| crystal | space group | system | functional | maximum local magnetic moment (PBEsol+U+V) [Bohr magnetons] |
|---|---|---|---|---|
| La4V3SiO16 | C2 | element: V | PBEsol+U+V (U and V by linear response) | 0.27 |